Computed values

Calculations on AgHg2AlTe4 [Pc] (temperature: 300, bands: hse06, carriers: electrons, doping: 19) with perturbation theory (r2SCAN) yield an electronic permittivity, as AMSET was given it of 9.8.
Calculations on zincblende indium phosphide [No. 216] with perturbation theory (r2SCAN) yield an electronic permittivity, as AMSET was given it of 9.7.